Simulation summary

With r2SCAN, we obtain for Fe5 Nb1 V4 [P4/mmm, no. 123] an interband ε2 (0.5 eV) of 92, an interband ε2 (0.75 eV) of 43, an interband ε2 (1 eV) of 29, an interband ε2 (1.25 eV) of 28, an interband ε2 (1.5 eV) of 27 and an interband ε2 (2 eV) of 18.

Calculations on PdCuAuGa [Pmmm] with r2SCAN yield an interband ε2 (0.5 eV) of 30, an interband ε2 (0.75 eV) of 31, an interband ε2 (1 eV) of 27, an interband ε2 (1.25 eV) of 16, an interband ε2 (1.5 eV) of 12 and an interband ε2 (2 eV) of 14.

Calculations on Ir2 Mn1 Zn1 [Fm-3m, no. 225] with r2SCAN yield an interband ε2 (0.5 eV) of 30, an interband ε2 (0.75 eV) of 28, an interband ε2 (1 eV) of 39, an interband ε2 (1.25 eV) of 32, an interband ε2 (1.5 eV) of 34 and an interband ε2 (2 eV) of 27.

With r2SCAN, we obtain for Ca3Pt4Si4 [Immm] an interband ε2 (3 eV) of 6.5 and an interband ε2 (5 eV) of 5.5.

Calculations on Al6 Sc1 Ti1 [P-6m2, no. 187] with r2SCAN yield an interband ε2 (3 eV) of 23 and an interband ε2 (5 eV) of 13.

With r2SCAN, we obtain for Ba2Pt4InGe3 [P-4m2] an interband ε2 (0.5 eV) of 73, an interband ε2 (0.75 eV) of 47, an interband ε2 (1 eV) of 33, an interband ε2 (1.25 eV) of 26, an interband ε2 (1.5 eV) of 21 and an interband ε2 (2 eV) of 17.

Calculations on Al23 Ni6 Yb4 [C2/m, no. 12] with r2SCAN yield an interband ε2 (3 eV) of 21 and an interband ε2 (5 eV) of 7.6.

With r2SCAN, we obtain for Co4 Sc1 Ti1 [F-43m, no. 216] an interband ε2 (0.5 eV) of 69, an interband ε2 (0.75 eV) of 65, an interband ε2 (1 eV) of 58, an interband ε2 (1.25 eV) of 42, an interband ε2 (1.5 eV) of 35 and an interband ε2 (2 eV) of 25.

Calculations on Au8 Ba1 Pd4 [I4/mmm, no. 139] with r2SCAN yield an interband ε2 (3 eV) of 11 and an interband ε2 (5 eV) of 5.4.

Calculations on NbV4Mo3 [Pmmm] with r2SCAN yield an interband ε2 (0.5 eV) of 89, an interband ε2 (0.75 eV) of 37, an interband ε2 (1 eV) of 29, an interband ε2 (1.25 eV) of 27, an interband ε2 (1.5 eV) of 27 and an interband ε2 (2 eV) of 29.

Calculations on Cu1 Mn1 Zr6 [I4/mmm, no. 139] with r2SCAN yield an interband ε2 (0.5 eV) of 96, an interband ε2 (0.75 eV) of 75, an interband ε2 (1 eV) of 49, an interband ε2 (1.25 eV) of 39, an interband ε2 (1.5 eV) of 31 and an interband ε2 (2 eV) of 19.

With r2SCAN, we obtain for Ag5 Ca1 Pd6 [Immm, no. 71] an interband ε2 (0.5 eV) of 61, an interband ε2 (0.75 eV) of 17, an interband ε2 (1 eV) of 15, an interband ε2 (1.25 eV) of 16, an interband ε2 (1.5 eV) of 15 and an interband ε2 (2 eV) of 15.

Calculations on Au6 Cu5 Pd1 [Immm, no. 71] with r2SCAN yield an interband ε2 (0.5 eV) of 61, an interband ε2 (0.75 eV) of 18, an interband ε2 (1 eV) of 8.3, an interband ε2 (1.25 eV) of 5.9, an interband ε2 (1.5 eV) of 7.5 and an interband ε2 (2 eV) of 10.

With r2SCAN, we obtain for Ba1 Ca1 Sn3 [Cmce, no. 64] an interband ε2 (3 eV) of 15 and an interband ε2 (5 eV) of 5.9.

Calculations on Y3S4 [C2/m] with r2SCAN yield an interband ε2 (3 eV) of 0.35 and an interband ε2 (5 eV) of 4.6.

Calculations on InSbTe2 [P21/m] with r²SCAN+rVV10 yield an interband ε2 (3 eV) of 15 and an interband ε2 (5 eV) of 3.9.

Calculations on La1 Si1 Sn1 [Cmcm, no. 63] with r2SCAN yield an interband ε2 (3 eV) of 13 and an interband ε2 (5 eV) of 7.7.

Calculations on P2 S8 Yb3 [P-3m1, no. 164] with r²SCAN+rVV10 yield an interband ε2 (3 eV) of 1.1 and an interband ε2 (5 eV) of 4.4.

Calculations on In1 Pd5 Zn2 [I4/mmm, no. 139] with r2SCAN yield an interband ε2 (0.5 eV) of 56, an interband ε2 (0.75 eV) of 35, an interband ε2 (1 eV) of 28, an interband ε2 (1.25 eV) of 25, an interband ε2 (1.5 eV) of 27 and an interband ε2 (2 eV) of 19.

With r2SCAN, we obtain for Ga5 Rh1 Zr3 [P-62m, no. 189] an interband ε2 (0.5 eV) of 21, an interband ε2 (0.75 eV) of 24, an interband ε2 (1 eV) of 22, an interband ε2 (1.25 eV) of 19, an interband ε2 (1.5 eV) of 21 and an interband ε2 (2 eV) of 24.

Calculations on Co1 Ir3 [Pmm2, no. 25] with r2SCAN yield an interband ε2 (0.5 eV) of 93, an interband ε2 (0.75 eV) of 81, an interband ε2 (1 eV) of 65, an interband ε2 (1.25 eV) of 50, an interband ε2 (1.5 eV) of 45 and an interband ε2 (2 eV) of 42.

With r2SCAN, we obtain for Au1 Nb3 Ru2 [P4/mmm, no. 123] an interband ε2 (3 eV) of 24 and an interband ε2 (5 eV) of 12.

With r2SCAN, we obtain for MgNiRuGe [F-43m] an interband ε2 (3 eV) of 12 and an interband ε2 (5 eV) of 10.

Calculations on Pd5 Ta1 Zn1 [P4/mmm, no. 123] with r2SCAN yield an interband ε2 (3 eV) of 28 and an interband ε2 (5 eV) of 6.9.